First-principles data

Ca2AlNbO6 (P21/c) by revPBE+D3 -> cell volume V (Z = 2) 221.6 Å³, volume per atom 11.08 Å³
Pd by LDA -> cell volume V (4 atoms) 56.67 Å³
CuV (P2₁/m) by optPBE-vdW -> cell volume V (4 atoms) 50.88 Å³
C₂ClFLa₂P₄ (Pm) by PET-MAD-S 1.6 (machine-learned potential) (remark: doubtful: it relaxed to a cell whose proportions differ from the given one's by over 8%) -> cell volume V (10 atoms) 222.4 Å³
HfTiS4 (P-3m1) by PET-MAD-S 1.6+D3(BJ) (machine-learned potential) -> cell volume V 124.4 Å³, number of formula units Z 1
Ag₅Cl₁₂In₂ (C2/m) by r2SCAN -> cell volume V (Z = 2) 932.9 Å³, volume per atom 24.55 Å³
Na₃O₄V (Pmn2₁) by r2SCAN -> cell volume V (16 atoms) 233.9 Å³
NbTi₅ (Amm2) by r2SCAN -> cell volume V 208.9 Å³, number of formula units Z 2
B₄NaO₈Sm (P2₁2₁2) by r2SCAN -> cell volume V (28 atoms) 312.8 Å³
AcLaO₂ (P4/mmm) by r2SCAN -> cell volume V (4 atoms) 72.68 Å³
LuMn₄Sc₃Si₄ (Pm) by r2SCAN -> cell volume V (Z = 1) 202.4 Å³, volume per atom 16.87 Å³
Au₃BiK₃Sb (R3m) by r2SCAN -> cell volume V (hexagonal axes) 743.8 Å³, number of formula units Z 3
MnTe (P63/mmc) by PET-OMat-S (machine-learned potential) (remark: doubtful: it relaxed to a cell whose proportions differ from the given one's by over 8%) -> cell volume V (Z = 2) 93.01 Å³
BaCuGaSr (R3m) by vdW-DF3-opt1 -> cell volume V (hexagonal axes, 12 atoms) 398.5 Å³
stannite Cu2CdSiTe4 (I-42m) by PBE -> cell volume V 463.1 Å³, number of formula units Z 2, volume per atom 28.94 Å³
GeO₄Zr (P4̄m2) by MACE-MPA-0 (machine-learned potential) -> cell volume V (Z = 1) 66.26 Å³